DFT results

We ran r2SCAN+D3(BJ)-ATM on the (010) surface of SrCa2Te3 [Immm] (16.1 Å film) and found that its surface energy γ is 0.43 J m-2.
When a (013) slab of CoNi$_{2}$ [Immm, #71] (CoNi$_{2}$-terminated, with CoNi$_{2}$ beneath) is calculated with DFT-r2SCAN, the surface energy γ is 2.27 J m-2.
We ran DFT-r2SCAN on a (101) slab of orthorhombic Co$_{2}$P and found that its surface energy γ is 1.85 J m-2.
When a (11$\bar{2}$) slab of LaO$_{4}$Y [P2$_{1}$/m, #11] is calculated with DFT-r2SCAN, the surface energy γ is 0.93 J m-2.
We ran r2SCAN+U on a (130) slab of Fe$_{2}$O$_{5}$ [Imm2, #44] (remark: may be polar) and found that its surface energy γ is 0.02 J m-2.
We ran DFT-r2SCAN on a (100) slab of Gd$_{3}$Ir [Pnma, #62] (terminated by 2 Gd, with Ir beneath) and found that its surface energy γ is 1.14 J m-2.
We ran DFT-HSE06 on a (110) slab of L10 HgPt (16.8 Å film) (remark: doubtful: it includes the strain energy of another functional's geometry) and found that its surface energy γ is 0.97 J m-2.
When the (111) surface of Nb6RuPd [Pm-3] (ending in half a plane of Pd over 3 Nb) is calculated with DFT-r2SCAN, the surface energy γ is 2.65 J m-2.
When a (100) slab of FeNi$_{4}$ [C2/m, #12] (7.1 Å film) is calculated with DFT-PBEsol, the surface energy γ is 2.71 J m-2.
When a (001) slab of Fe$_{4}$Si$_{2}$Zr [P4$_{2}$/mnm, #136] (7.3 Å film) is calculated with DFT-PBEsol, the surface energy γ is 2.92 J m-2.
When a (001) slab of GaTi$_{2}$V [Cmcm, #63] is calculated with DFT-PBEsol, the surface energy γ is 2.23 J m-2.
We ran r2SCAN+rVV10 on a (103) slab of HfPbS$_{3}$ [Pnma, #62] (remark: perhaps lowered by a distortion) and found that its surface energy γ is 0.40 J m-2.
We ran DFT-PBEsol on the (010) surface of Sr4Ca3Au2 [C2/m] (6.2 Å film) and found that its surface energy γ is 0.53 J m-2.
We ran HISS on a (100) slab of PdZn$_{8}$ [I4/mmm, #139] (8.1 Å film) (remark: doubtful: it includes the strain energy of another functional's geometry) and found that its surface energy γ is 1.03 J m-2.
When a (114) slab of beta-BaCu$_{2}$S$_{2}$ is calculated with DFT-r2SCAN (remark: may be polar), the surface energy γ is 0.75 J m-2.
We ran DFT-r2SCAN on a (11$\bar{2}$2) slab of B$_{2}$LaPt$_{8}$Sr [P6/mmm, #191] and found that its surface energy γ is 1.58 J m-2.
We ran DFT-r2SCAN on the (100) surface of TiCo4Al3 [I4/mmm] and found that its surface energy γ is 2.31 J m-2.
We ran r2SCAN+rVV10 on a (010) slab of PtSnTe [Pca2$_{1}$, #29] and found that its surface energy γ is 0.74 J m-2.
We ran DFT-PBEsol on a (100) slab of ordered Hf$_{0.5}$Ti$_{0.5}$C [Pmmn, #59] (9.5 Å film) and found that its surface energy γ is 3.83 J m-2.
When a (100) slab of CaNbO$_{3}$ [Pnma, #62] is calculated with DFT-r2SCAN, the surface energy γ is 1.43 J m-2.
We ran DFT-PBEsol on the (100) surface of MoBe2 [Fd-3m] and found that its surface energy γ is 3.54 J m-2.
We ran DFT-r2SCAN on a (11$\bar{2}$0) slab of BaF$_{6}$Si [R$\bar{3}$m, #166] and found that its surface energy γ is 0.34 J m-2.
When the (112) surface of Y5Ni10Al2 [Imm2] (no spin) is calculated with DFT-r2SCAN, the surface energy γ is 1.59 J m-2.
We ran DFT-r2SCAN on a (112) slab of Bi$_{2}$O$_{2}$Se [I4/mmm, #139] and found that its surface energy γ is 0.47 J m-2.
We ran BEEF-vdW on a (110) slab of CuRh$_{8}$ [I4/mmm, #139] (11.3 Å film) (remark: doubtful: it includes the strain energy of another functional's geometry) and found that its surface energy γ is 2.23 J m-2.
We ran DFT-r2SCAN on the (100) surface of Fe8Ni [C2/m] and found that its surface energy γ is 2.64 J m-2.
When a (010) slab of S$_{6}$Sc$_{5}$Y [C2/m, #12] (11.0 Å film) is calculated with DFT-PBEsol, the surface energy γ is 1.10 J m-2.
When a (11$\bar{2}$0) slab of CaGeO$_{3}$ [R$\bar{3}$, #148] (10.3 Å film) is calculated with DFT-r2SCAN, the surface energy γ is 0.86 J m-2.
When a (021) slab of O$_{5}$SbV [Cc, #9] is calculated with DFT-r2SCAN (remark: may be polar), the surface energy γ is 0.57 J m-2.
When a (110) slab of chalcopyrite As$_{2}$BeGe (7.6 Å film) is calculated with MS2 (remark: doubtful: it includes the strain energy of another functional's geometry), the surface energy γ is 0.96 J m-2.
We ran DFT-r2SCAN on a (100) slab of walstromite (BaCa$_{2}$O$_{9}$Si$_{3}$) (O-terminated, with O and O beneath) and found that its surface energy γ is 0.67 J m-2.
When the (010) surface of Ag4Br [Cmcm] is calculated with r2SCAN+rVV10, the surface energy γ is 0.15 J m-2.